Crystal  Space group  Functional  Remark  Result
Sr4ZnIr3O12  P-1  r²SCAN  -  ρ 7.99 g/cc; decomposition energy ΔEd (compound minus competing phases) 25 meV per atom; cohesive energy per atom 5.11 eV per atom; density of states at the Fermi energy 0.15 per eV per atom
Ti4CoGe  P4/mcc  r²SCAN  -  ρ 5.73 g/cc
amorphous GaTeSe (atomic ratio Ga:Te:Se = 26:65:9)  -  r2SCAN+rVV10  a learned potential made the glass  mass density 5.340 g/cc; Young's modulus (Y) 22.348 GPa; average coordination number 2.853; mean bond length 2.661 angstrom; formation energy -0.193 eV per atom
LaPd2VO6  Pnma  r²SCAN  -  ρ 5.78 g/cc; decomposition energy ΔEd (compound minus competing phases) 197 meV per atom; cohesive energy per atom 5.39 eV per atom
Ag2Al2Te3S  C2  r2SCAN+rVV10  -  ρ 5.14 g/cc; decomposition energy ΔEd (compound minus competing phases) 37 meV per atom; cohesive energy per atom 3.55 eV per atom
SrPt2P2  P4/nmm  r²SCAN  -  ρ 9.93 g/cc
LaCu7O12  Im-3  r2SCAN+U  -  ρ 6.62 g/cc; decomposition energy ΔEd (compound minus competing phases) 83 meV per atom
TaZn3  Pm-3m  r²SCAN  -  ρ 10.66 g/cc; decomposition energy ΔEd (compound minus competing phases) 14 meV per atom; cohesive energy per atom 3.20 eV per atom; density of states at the Fermi energy 0.29 per eV per atom
Hf3VFe4  P4/mmm  r²SCAN  -  ρ 11.2 g/cc
FeRu4Al3  P4/mmm  r²SCAN  -  ρ 8.53 g/cc; decomposition energy ΔEd (compound minus competing phases) 29 meV per atom; cohesive energy per atom 5.62 eV per atom; density of states at the Fermi energy 0.72 per eV per atom
MnPoO3  Ibca  r2SCAN+U  -  ρ 7.31 g/cc; decomposition energy ΔEd (compound minus competing phases) 102 meV per atom
InTeSe  P21/c  r2SCAN+rVV10  -  ρ 5.80 g/cc; decomposition energy ΔEd (compound minus competing phases) 105 meV per atom; cohesive energy per atom 3.01 eV per atom
Sc2Si3  Fdd2  r²SCAN  -  ρ 3.51 g/cc; decomposition energy ΔEd (compound minus competing phases) 89 meV per atom; cohesive energy per atom 5.01 eV per atom; density of states at the Fermi energy 0.33 per eV per atom
Li3Mg4Ti2Nb3Ag6Sn2  P4/mmm  r²SCAN  -  ρ 6.44 g/cc; decomposition energy ΔEd (compound minus competing phases) 53 meV per atom; cohesive energy per atom 3.39 eV per atom; density of states at the Fermi energy 0.50 per eV per atom
amorphous WHfNi (atomic ratio W:Hf:Ni = 51:39:10)  -  r²SCAN  a learned potential made the glass; some cells are partly ordered  mass density 15.7 g/cc
Sr2ZrIrO6  P2_1/c  r²SCAN  -  ρ 7.06 g/cc
Sc3PtNi2  P4/mmm  r²SCAN  -  ρ 7.587 g/cc; average nearest-neighbor distance 2.749 angstrom; lattice parameter a 3.193 angstrom; cell length c 9.604 angstrom; mean distance d_avg of the 14 nearest atoms from the Pt site 2.986 angstrom
Ca4FeN4  Ibca  r²SCAN  -  ρ 3.43 g/cc
Li4BaSe3  R-3m  r2SCAN+rVV10  -  ρ 3.72 g/cc; decomposition energy ΔEd (compound minus competing phases) 29 meV per atom; cohesive energy per atom 3.74 eV per atom
Ti7Mn8Ga  R3m  r²SCAN  -  ρ 5.92 g/cc; cohesive energy per atom 3.99 eV per atom; density of states at the Fermi energy 1.06 per eV per atom
Cs2NpPu2S6  C2/m  r2SCAN+rVV10  -  ρ 5.56 g/cc
YMoN2  Pnma  r²SCAN  -  ρ 7.36 g/cc; decomposition energy ΔEd (compound minus competing phases) -57 meV per atom; cohesive energy per atom 6.14 eV per atom; density of states at the Fermi energy 0.08 per eV per atom
MnRhO2(SeO3)  P2_1/c  HSE06+D3  -  ρ 5.93 g/cc
In2Ga3N4Sb  R3m  r²SCAN  -  ρ 6.185 g/cc; average nearest-neighbor distance 2.068 angstrom; lattice parameter a 3.323 angstrom; cell length c 51.94 angstrom; mean distance d_avg of the 4 nearest atoms from the N site 2.058 angstrom
HoCoSi2  Cmcm  r²SCAN  -  ρ 7.33 g/cc; decomposition energy ΔEd (compound minus competing phases) -2 meV per atom; density of states at the Fermi energy 0.44 per eV per atom
In2GeS5  C2/m  r²SCAN  -  ρ 4.15 g/cc; decomposition energy ΔEd (compound minus competing phases) 22 meV per atom; cohesive energy per atom 3.54 eV per atom
La2ZnFeO6  R-3  r²SCAN  -  ρ 7.05 g/cc; decomposition energy ΔEd (compound minus competing phases) -12 meV per atom; cohesive energy per atom 5.77 eV per atom
CuZn2AlS4  I-4  HSE06  -  ρ 3.759 g/cc; average nearest-neighbor distance 2.295 angstrom; lattice parameter a 5.362 angstrom; cell length c 10.74 angstrom; mean distance d_avg of the 4 nearest atoms from the Zn site 2.350 angstrom
CuRhAsO6  P-31c  r²SCAN  -  ρ 6.23 g/cc
Ag3TiTe4  P-43m  r2SCAN+rVV10  -  ρ 5.72 g/cc
amorphous Al–B–Na–Si–O (21.9 at.% Al, 10.7 at.% B, 4.9 at.% Na, 3.7 at.% Si and 58.8 at.% O)  -  r2SCAN+rVV10  a learned potential made the glass  mass density 2.566 g/cc; Young's modulus (Y) 78.014 GPa; mean cation coordination number 4.153; mean bond length 1.811 angstrom; formation energy -2.933 eV per atom
Sc2FeAl3  R-3m  r²SCAN  -  ρ 3.66 g/cc